* L10 MnPt(101) deposited on hexagonal Mg(0001): r²SCAN+rVV10 work of separation 2.41 J/m², shortest distance across 2.57 Å, contact potential 1.18 eV